- PdSn2Y2 (No. 12): DFT (r2SCAN) energy above the convex hull 21 meV atom⁻¹, cohesive energy Ec 4.69 eV/atom, density of states at the Fermi energy 0.55 per eV per atom, bare linear specific-heat coefficient γb 6.45 mJ/(mol K²), theoretical density 7.11 g/cm3, heat of formation with spin-orbit effects included -0.914 eV/atom
- CaGe4LaNi4 (No. 123): DFT (r2SCAN) energy above the convex hull 6 meV atom⁻¹, cohesive energy Ec 4.64 eV/atom, density of states at the Fermi energy 0.73 per eV per atom, bare linear specific-heat coefficient γb 17.1 mJ/(mol K²), theoretical density 6.93 g/cm3
- Nb2V2W (No. 63): DFT (r2SCAN) energy above the convex hull 83 meV atom⁻¹, cohesive energy Ec 6.03 eV/atom, density of states at the Fermi energy 0.99 per eV per atom, bare linear specific-heat coefficient γb 11.65 mJ/(mol K²), theoretical density 9.95 g/cm3, heat of formation with spin-orbit effects included 0.010 eV/atom
- CrIrO4 (I41md): r²SCAN+U energy above the convex hull 0.0 meV atom⁻¹, density of states at the Fermi energy 0.33 per eV per atom, bare linear specific-heat coefficient γb 4.74 mJ/(mol K²), theoretical density 8.37 g/cm3, heat of formation with spin-orbit effects included -1.605 eV/atom
- PdPt7 (No. 225): DFT (r2SCAN) energy above the convex hull 0.0 meV atom⁻¹, cohesive energy Ec 5.50 eV/atom, bare linear specific-heat coefficient γb 35.68 mJ/(mol K²), theoretical density 20.08 g/cm3, heat of formation with spin-orbit effects included -0.024 eV/atom
- Eu2Co2O2SeS (P3m1): DFT (r2SCAN) energy above the convex hull 7 meV atom⁻¹, cohesive energy Ec 5.00 eV/atom, density of states at the Fermi energy 0.36 per eV per atom, bare linear specific-heat coefficient γb 6.72 mJ/(mol K²), theoretical density 6.53 g/cm3
- As2NbNiSr (No. 119): DFT (r2SCAN) energy above the convex hull 85 meV atom⁻¹, cohesive energy Ec 4.51 eV/atom, density of states at the Fermi energy 0.69 per eV per atom, bare linear specific-heat coefficient γb 8.15 mJ/(mol K²), theoretical density 6.20 g/cm3
- Ge2ReSc (No. 55): DFT (r2SCAN) energy above the convex hull 0.0 meV atom⁻¹, cohesive energy Ec 5.34 eV/atom, density of states at the Fermi energy 0.28 per eV per atom, bare linear specific-heat coefficient γb 2.64 mJ/(mol K²), theoretical density 9.42 g/cm3, heat of formation with spin-orbit effects included -0.492 eV/atom
- F3Li7O6V2 (No. 12): harmonic phonons (r²SCAN+U, with PBEsol+U's Born charges) upper limit over lower limit of the lowest-frequency gap in the r2SCAN+U phonon spectrum (set to 1 without a gap) 1, phonon zero-point energy EZP from r2SCAN with a Hubbard U correction 69.2 meV atom⁻¹, vibrational entropy at 298 K (r2SCAN+U) 284 J/(mol K), phonon heat capacity at 298 K in the harmonic approximation (r2SCAN+U) 342 J/(mol K), CV/V (r2SCAN+U, harmonic, T = 298 K) 3.76 MJ/(m³·K)
- SrLaBi (P4/nmm): r²SCAN+rVV10 energy above the convex hull 35 meV atom⁻¹, cohesive energy Ec 3.83 eV/atom, density of states at the Fermi energy 0.54 per eV per atom, bare linear specific-heat coefficient γb 3.84 mJ/(mol K²), theoretical density 6.68 g/cm3, heat of formation with spin-orbit effects included -0.901 eV/atom
- La2MgGe2 (P4/mbm): DFT (r2SCAN) energy above the convex hull 0.0 meV atom⁻¹, cohesive energy Ec 4.32 eV/atom, density of states at the Fermi energy 0.34 per eV per atom, bare linear specific-heat coefficient γb 4.00 mJ/(mol K²), theoretical density 5.68 g/cm3
- C5NbZr5 (No. 12): DFT (r2SCAN) energy above the convex hull 66 meV atom⁻¹, cohesive energy Ec 7.50 eV/atom, density of states at the Fermi energy 0.29 per eV per atom, bare linear specific-heat coefficient γb 7.6 mJ/(mol K²), theoretical density 6.65 g/cm3
- Ni7Zr (No. 187), with the lattice vectors of NbNi7: PBEsol+DMFT γ 55.240 mJ/(mol K²)
- FePt14Ga (Amm2): DFT (r2SCAN) energy above the convex hull 70 meV atom⁻¹, cohesive energy Ec 5.58 eV/atom, density of states at the Fermi energy 0.89 per eV per atom, bare linear specific-heat coefficient γb 33.4 mJ/(mol K²), theoretical density 19.52 g/cm3, heat of formation with spin-orbit effects included -0.128 eV/atom
- MgTiCu2 (P4/mmm): DFT (r2SCAN) energy above the convex hull 48 meV atom⁻¹, cohesive energy Ec 3.62 eV/atom, density of states at the Fermi energy 0.52 per eV per atom, bare linear specific-heat coefficient γb 4.88 mJ/(mol K²), theoretical density 5.57 g/cm3
- Ca2Nb3O9Sr (No. 164): PBEsol+DMFT γ 11.10 mJ/(mol K²)
- HfNb2B4 (Immm): DFT (r2SCAN) energy above the convex hull 12 meV atom⁻¹, cohesive energy Ec 7.22 eV/atom, density of states at the Fermi energy 0.14 per eV per atom, bare linear specific-heat coefficient γb 2.31 mJ/(mol K²), theoretical density 8.99 g/cm3, heat of formation with spin-orbit effects included -0.933 eV/atom
- O6Sr2YZr (No. 14): DFT (r2SCAN) vib. entropy (50 K) 24 J/(mol K), vib. entropy (100 K) 81 J/(mol K), vib. entropy (200 K) 186 J/(mol K), vib. entropy (298 K) 266 J/(mol K), vib. entropy (600 K) 427 J/(mol K), vib. entropy (1000 K) 551 J/(mol K)
- Cu2Sn4Y3 (No. 12): DFT (r2SCAN) energy above the convex hull 92 meV atom⁻¹, cohesive energy Ec 4.26 eV/atom, density of states at the Fermi energy 0.39 per eV per atom, bare linear specific-heat coefficient γb 8.19 mJ/(mol K²), theoretical density 6.76 g/cm3, heat of formation with spin-orbit effects included -0.576 eV/atom
- Al2Co2Ti (No. 160): PBEsol+DMFT γ 24.450 mJ/(mol K²)
- Sn2SiO4 (P2/c): PET-MAD, harmonic, at constant volume, on a structure that the potential relaxed and DFT didn't MLIP harmonic CV(298 K) 132.3 J/(mol K)
- KMgP (P4/nmm): DFT (r2SCAN) vib. entropy (50 K) 7.5 J/(mol K), vib. entropy (100 K) 27.6 J/(mol K), vib. entropy (200 K) 64.8 J/(mol K), vib. entropy (298 K) 90.9 J/(mol K), vib. entropy (600 K) 141.0 J/(mol K), vib. entropy (1000 K) 178.8 J/(mol K)
- Na2NiO2 (Cmc21): r²SCAN+U vib. entropy (50 K) 4.5 J/(mol K), vib. entropy (100 K) 23.0 J/(mol K), vib. entropy (200 K) 67.5 J/(mol K), vib. entropy (298 K) 104.5 J/(mol K), vib. entropy (600 K) 182.0 J/(mol K), vib. entropy (1000 K) 243.0 J/(mol K)
- Ti3VC3N (Cm): PBEsol+DMFT γ 7.128 mJ/(mol K²)
- Au2Ti (No. 139): PBEsol+DMFT γ 6.894 mJ/(mol K²)
- FeNi2Pt3 (No. 65): DFT (r2SCAN) energy above the convex hull 22 meV atom⁻¹, cohesive energy Ec 5.39 eV/atom, density of states at the Fermi energy 0.74 per eV per atom, bare linear specific-heat coefficient γb 10.44 mJ/(mol K²), theoretical density 15.67 g/cm3, heat of formation with spin-orbit effects included -0.215 eV/atom
- Ca5N5Ta (No. 57): DFT (r2SCAN) vib. entropy (50 K) 12 J/(mol K), vib. entropy (100 K) 55 J/(mol K), vib. entropy (200 K) 154 J/(mol K), vib. entropy (298 K) 236 J/(mol K), vib. entropy (600 K) 406 J/(mol K), vib. entropy (1000 K) 541 J/(mol K)
- HfIn5Sc4 (No. 123): DFT (r2SCAN) energy above the convex hull 1 meV atom⁻¹, cohesive energy Ec 3.94 eV/atom, density of states at the Fermi energy 0.50 per eV per atom, bare linear specific-heat coefficient γb 11.8 mJ/(mol K²), theoretical density 7.03 g/cm3, heat of formation with spin-orbit effects included -0.500 eV/atom
- Ca3InN (No. 221): DFT (r2SCAN) energy above the convex hull 52 meV atom⁻¹, cohesive energy Ec 3.46 eV/atom, density of states at the Fermi energy 0.59 per eV per atom, bare linear specific-heat coefficient γb 7.00 mJ/(mol K²), theoretical density 3.46 g/cm3
- Co8GaNb2Ni (No. 156): PBEsol+DMFT γ 73.72 mJ/(mol K²)
- Cs2IrO12Te3 (No. 12): DFT (r2SCAN) vib. entropy (50 K) 43 J/(mol K), vib. entropy (100 K) 121 J/(mol K), vib. entropy (200 K) 270 J/(mol K), vib. entropy (298 K) 394 J/(mol K), vib. entropy (600 K) 662 J/(mol K), vib. entropy (1000 K) 880 J/(mol K)
- ThCr2Si2-type Co2S2Tl (No. 139): DFT (r2SCAN) energy above the convex hull 54 meV atom⁻¹, cohesive energy Ec 3.87 eV/atom, density of states at the Fermi energy 0.39 per eV per atom, bare linear specific-heat coefficient γb 4.60 mJ/(mol K²), theoretical density 6.81 g/cm3, heat of formation with spin-orbit effects included -0.353 eV/atom